Simulation summary

At the DFT (PBE) level, Na2MgGe [Cmcm] shows a unit cell volume of 428.2 Å³ and a number of formula units Z of 4.
According to SCAN, Ni2AuIn [P4/mmm] has a unit cell volume (4 atoms) of 56.18 Å³.